Crystal & Space group & Functional & Remark & Result \\
\hline
Cu2NbBiO6 & R-3 & PBE & - & unit cell volume (hexagonal axes, 30 atoms) 394.5 Å³ \\
MnZnO2 & P1 & rigid-ion Morse (force field) & doubtful & volume of the unit cell 100.7 Å³; number of formula units Z 2; volume per atom 12.59 Å³ \\